DFT results

| compound | space group | method | result |
|---|---|---|---|
| Li₄Ca₃(CO₃)₅ | R32, #155 | r2SCAN meta-GGA | unit-cell volume (hexagonal axes) 934.7 Å³; number of atoms in the cell 81; volume per atom 11.54 Å³ |
| Th₂RuPtSb₄ | P-4m2, #115 | r2SCAN meta-GGA | unit-cell volume 195.9 Å³; number of formula units Z 1; volume per atom 24.49 Å³ |
| Ge₅Si₉ | C2, #5 | DFT (PBE) | unit-cell volume 605.4 Å³; number of formula units Z 2; volume per atom 21.62 Å³ |
| LaFeSi | P4/nmm | r2SCAN meta-GGA | unit-cell volume (Z = 2) 120.5 Å³ |